crystal	method	work of separation W_sep [J m⁻²]	d_min (film–substrate) [Å]	interfacial contact potential [eV]
Ni5Ge3 (100) (C2)/PtSn (10-11) (P63/mmc) stack	r2SCAN+rVV10	2.78	2.39	-0.0782